Simulation summary

At the r²SCAN level, ordered HfSb0.25As0.5P0.25 [P-6m2, no. 187] shows an imaginary part of the interband dielectric function at 0.5 eV of 61, an imaginary part of the interband dielectric function at 0.75 eV of 44, an imaginary part of the interband dielectric function at 1 eV of 38, an imaginary part of the interband dielectric function at 1.25 eV of 33, an imaginary part of the interband dielectric function at 1.5 eV of 29 and an imaginary part of the interband dielectric function at 2 eV of 18. According to r²SCAN, ilmenite-type MgGeO3 [R-3] has a frequency of the highest phonon mode of 758 1/cm, a frequency of the uppermost LO branch as q → 0 of 758 1/cm, an average phonon frequency of 428 1/cm, a θD (from mean phonon frequency) of 820 K, a maximum phonon gap of 0 1/cm and a zero-point energy of 79.5 meV per atom. At the HSE06 with spin–orbit coupling level, holes in HfGeO4 [I41/amd] shows a Seebeck coefficient α for a doping density of 1e+18/cm³ at 600 K of 819 μV/K, a Seebeck coefficient α for a doping density of 1e+19/cm³ at 600 K of 620 μV/K, a Seebeck coefficient α for a doping density of 1e+20/cm³ at 600 K of 423 μV/K and a Seebeck coefficient α for a doping density of 1e+21/cm³ at 600 K of 228 μV/K. At the r2SCAN+rVV10 level, RbPrHgTe3 [Cmcm, no. 63] shows a conduction-band effective mass along a of 0.20 m_e, a c-axis electron effective mass of 0.30 m_e and an electron effective mass along the b axis of 0.35 m_e. According to r²SCAN, TlCd2NpO6 [R3, no. 146] has a shortest Np–O bond length of 2.02 angstrom, a shortest Cd–O bond length of 2.24 angstrom and a shortest Tl–O bond length of 2.54 angstrom. At the MACE-MPA-0 (machine-learned potential) level, ordered TiZn0.75Hg0.25 [I4/mmm, no. 139] shows a softest optical mode frequency at q = 0 (negative if unstable) of 89.09 1/cm. At the r²SCAN level, barite-type RbClO4 shows a hole mass along the b-axis of 15 m_e, an effective hole mass along the crystallographic c axis of 20 m_e and a hole effective mass along the a axis of 41 m_e. At the r²SCAN level, Ca2Pt4ZnSn3 [P-4m2] shows a reflectivity (450 nm) of 46 %, a reflectivity (550 nm) of 58 %, a reflectivity (633 nm) of 65 % and a reflectivity (650 nm) of 68 %. According to r²SCAN, Dy2O2(CN2) [P-3m1] has a root-mean-square displacement of Dy along one axis at 298 K of 0.068 angstrom, a root-mean-square displacement of C along one axis at 298 K of 0.083 angstrom, a root-mean-square displacement of O along one axis at 298 K of 0.078 angstrom and a root-mean-square displacement of N along one axis at 298 K of 0.099 angstrom. According to r2SCAN+rVV10, C15H10N4 [P-1] has an energy above hull (E_hull) of 367 meV per atom, a cohesive energy (E_coh) of 5.26 eV/atom and a theoretical density of 1.32 g cm⁻³. At the HSE06 with spin–orbit coupling level, PtSe2 [R-3m, no. 166] shows a 300 K thermoelectric power (TEP) without doping of -374 μV/K, a 600 K thermoelectric power (TEP) without doping of -225 μV/K and a 900 K thermoelectric power (TEP) without doping of -174 μV/K. According to r2SCAN+rVV10, ordered AuInSe1.5S0.5 [C2, no. 5] has an energy above hull (E_hull) of 67 meV per atom, a cohesive energy (E_coh) of 3.41 eV/atom, a theoretical density of 7.16 g cm⁻³ and a formation energy with SOC of -0.385 eV/atom. At the r2SCAN+rVV10 with HSE06 band edges level, Ru(0001) on Li2O(110) (antifluorite structure) shows a barrier height ΦBn of 3.50 eV. According to PET-OMat-S (machine-learned potential), Ta3MnIr4 [Cmmm, no. 65] has an incompressibility of 227 GPa. At the r²SCAN level, Pd3InSb2 [P2_1/m, no. 11] shows a L* of 82, a CIELAB a* of 0.00, a b* value of 4 and a C* (CIELAB color) of 4. As measured, VS4 (C2/c) has a density of 2.82 g/cm³ (patronite). At the r2SCAN+rVV10 level, patronite VS4 [C2/c, no. 15] shows a theoretical density of 2.83 g cm⁻³, an energy relative to the most stable decomposition products of -28 meV per atom and a cohesive energy (E_coh) of 4.11 eV/atom. At the rev-vdW-DF2 level, a neutral Sn vacancy in a sheet of SnTeS4 (36-atom host supercell) shows an ionization potential of 6.31 eV. According to rVV10, Na2PtI6 [R-3, no. 148] ([11-20] axis strained uniaxially by +1.5%) has a volume of 35.2 Å³ per atom. According to r2SCAN+rVV10, Hg3OsF6 [C2/m, no. 12] has an unscreened plasma frequency of 5.58 eV, a Fermi velocity vF (rms) of 15.4 ×10⁵ m/s, a figure of merit ρ0λ of 24.4 ×10⁻¹⁶ Ω m², a max. plasma freq. of 6.88 eV and an electrical resistivity times electron mean free path (ρ·λ) for transport along the best axis of 16.0 ×10⁻¹⁶ Ω m². According to r2SCAN+D3(BJ)-ATM, Li2ScGaSe4 [I-4, no. 82] has a softest optical mode frequency at q = 0 (negative if unstable) of 69.36 1/cm, a mean clamped-ion dielectric constant of 5.085, an isotropically averaged refractive index n(λ → ∞) of 2.255 and a double refraction (ne − no) of 0.071. At the r2SCAN+rVV10 level, a trigonal SiO2(01-11)/cubic RuSi(110) junction shows a minimum distance across the interface d_min of 1.68 angstrom. According to r²SCAN, NaVO2F2 [P2_1, no. 4] has a V 3d PDOS per atom integrated over occupied states of 2.8, an occupied V 3d band center relative to the valence band maximum of -3.27 eV, an O 2p PDOS per atom integrated over occupied states of 4.7, an occupied O 2p band center relative to the valence band maximum of -1.94 eV, a F 2p PDOS per atom integrated over occupied states of 5.6 and an occupied F 2p band center relative to the valence band maximum of -2.94 eV. According to r2SCAN+U, a substitutionally disordered alloy of CaMo0.75Mn0.25O3 [Pnma, no. 62] has a mean abs. μ_spin in Mo spheres of 0.72 μB and a mean abs. μ_spin in Mn spheres of 3.64 μB. At the r²SCAN level, CaCoSi2 [P2_1/m, no. 11] (remark: metallic, and in good metals electrons carry most of the heat) shows a ratio of bulk to shear moduli (K/G) of 1.61, a longitudinal sound velocity of 7.19 km s⁻¹, a shear sound velocity of 4.19 km s⁻¹, an average sound velocity of 4.64 km s⁻¹, a ΘD of 544 K and a minimum lattice thermal conductivity of 1.3 W m⁻¹ K⁻¹. At the r²SCAN level, AgZnInSe3 [Cm, no. 8] shows a softest optical mode frequency at q = 0 (negative if unstable) of 26.47 1/cm. According to r2SCAN+rVV10, the Sb(0001)/Li2SiO3(100) (lithium metasilicate structure) interface (remark: this method failed a lab check: a work of adhesion's change between two substrates) has a work of separation W_sep of 0.240 J/m^2, a work of adhesion (capped at twice the metal surface energy) of 0.244 J/m^2 and a Young–Dupré contact angle of 101 degrees. According to DD-r2SCANH, ordered GeSe0.75Te0.25 [Pm, no. 6] ([010] axis strained uniaxially by -0.8%) has a theoretical E_gap of 0.99 eV. At the r²SCAN level, Pd8Au2Ge [C2/m, no. 12] shows a C11 of 272 GPa, a C12 of 124 GPa, a C13 of 119 GPa, a C22 of 196 GPa, a C23 of 156 GPa and a C33 of 251 GPa. According to r2SCAN+rVV10, K2PbSnTe4 [I-42m, no. 121] has an electron density-of-states effective mass of 0.64 m_e, an effective DOS Nc (T = 300 K) of 1.3e+19 per cm³, a ΔE to next CB of 1.01 eV, a hole effective mass of 0.50 m_e, a density of states effective mass of holes of 1.1 m_e and a hole effective density of states (Nv) at 300 K of 2.7e+19 per cm³. According to r2SCAN+U, NiSc3O6 [Ibca, no. 73] (remark: the magnetic order is undecided) has a maximum on-site magnetic moment of 1.04 μB, a spontaneous magnetization of 0.00 T and a ferromagnetic stabilization energy relative to the lowest competing magnetic order of 0.0 meV per magnetic atom. According to r2SCAN+U, CuMn2(PO4)3 [P-1, no. 2] has a theoretical E_gap of 0.55 eV. According to r²SCAN, W4Mn3 [P6/mmm] has a shortest Mn–Mn distance of 2.42 angstrom and a shortest W–W distance of 2.43 angstrom.